B2 AlSc in #221
functional: r2SCAN
interband ε2 (0.5 eV): 7.4
interband ε2 (0.75 eV): 12
interband ε2 (1 eV): 16
interband ε2 (1.25 eV): 22
interband ε2 (1.5 eV): 36
interband ε2 (2 eV): 31

LaNiSi₂ in #65
functional: r2SCAN
interband ε2 (3 eV): 12
interband ε2 (5 eV): 11

AsCaPt₃ in #107
functional: r2SCAN
interband ε2 (3 eV): 13
interband ε2 (5 eV): 5.9

BePZr₂ in #11
functional: r2SCAN
interband ε2 (3 eV): 13
interband ε2 (5 eV): 10

CrO₄Rh in #65
functional: r²SCAN+U
interband ε2 (0.5 eV): 19
interband ε2 (0.75 eV): 13
interband ε2 (1 eV): 14
interband ε2 (1.25 eV): 12
interband ε2 (1.5 eV): 6.8
interband ε2 (2 eV): 3.7

ordered Ca₃Mg₀.₅Zn₀.₅ in #139
functional: r2SCAN
interband ε2 (0.5 eV): 46
interband ε2 (0.75 eV): 24
interband ε2 (1 eV): 21
interband ε2 (1.25 eV): 15
interband ε2 (1.5 eV): 7.8
interband ε2 (2 eV): 4.0

MgPd₈Sn₂ in #71
functional: r2SCAN
interband ε2 (0.5 eV): 47
interband ε2 (0.75 eV): 35
interband ε2 (1 eV): 35
interband ε2 (1.25 eV): 34
interband ε2 (1.5 eV): 25
interband ε2 (2 eV): 19

BiMg₅Rh₆ in #65
functional: r2SCAN
interband ε2 (3 eV): 9.5
interband ε2 (5 eV): 8.2

CuGa₄IrY₂ in #38
functional: r2SCAN
interband ε2 (3 eV): 15
interband ε2 (5 eV): 10

Sr3YTe4 in Cmmm
functional: r²SCAN+rVV10
interband ε2 (3 eV): 1.5
interband ε2 (5 eV): 7.6

MoSiZr in #62
functional: r2SCAN
interband ε2 (3 eV): 20
interband ε2 (5 eV): 9.7

IrLa₃Pd₂Sn₃ in #189
functional: r2SCAN
interband ε2 (3 eV): 15
interband ε2 (5 eV): 9.7

CdHoNi₄ in #216
functional: r2SCAN
interband ε2 (0.5 eV): 61
interband ε2 (0.75 eV): 73
interband ε2 (1 eV): 46
interband ε2 (1.25 eV): 41
interband ε2 (1.5 eV): 33
interband ε2 (2 eV): 18

AlNi₅Y₁₂ in #71
functional: r2SCAN
interband ε2 (0.5 eV): 59
interband ε2 (0.75 eV): 46
interband ε2 (1 eV): 40
interband ε2 (1.25 eV): 31
interband ε2 (1.5 eV): 25
interband ε2 (2 eV): 17

AcInMgZn₂ in #119
functional: r2SCAN
interband ε2 (3 eV): 18
interband ε2 (5 eV): 4.0

NiAs-type MnSb in P63/mmc
functional: r2SCAN
interband ε2 (3 eV): 10
interband ε2 (5 eV): 10

AlGe₄La₂Zn₃ in #115
functional: r2SCAN
interband ε2 (0.5 eV): 43
interband ε2 (0.75 eV): 35
interband ε2 (1 eV): 31
interband ε2 (1.25 eV): 33
interband ε2 (1.5 eV): 27
interband ε2 (2 eV): 28

Ca₃Ga₂Zn₄ in #12
functional: r2SCAN
interband ε2 (0.5 eV): 77
interband ε2 (0.75 eV): 49
interband ε2 (1 eV): 38
interband ε2 (1.25 eV): 29
interband ε2 (1.5 eV): 25
interband ε2 (2 eV): 17

BaPt2Ga3 in Cmcm
functional: r2SCAN
interband ε2 (3 eV): 10
interband ε2 (5 eV): 7.1

ordered BaTe₀.₅Se₁.₅ in #71
functional: r²SCAN+rVV10
interband ε2 (3 eV): 11
interband ε2 (5 eV): 5.2

IrAlSi in Pmn21
functional: r2SCAN
interband ε2 (3 eV): 14
interband ε2 (5 eV): 13

BGe₃Ta₅ in #193
functional: r2SCAN
interband ε2 (3 eV): 16
interband ε2 (5 eV): 12

Pt6AlGe in I-42m
functional: r2SCAN
interband ε2 (0.5 eV): 28
interband ε2 (0.75 eV): 35
interband ε2 (1 eV): 37
interband ε2 (1.25 eV): 33
interband ε2 (1.5 eV): 29
interband ε2 (2 eV): 30

MgPt4 in Imma
functional: r2SCAN
interband ε2 (3 eV): 13
interband ε2 (5 eV): 5.2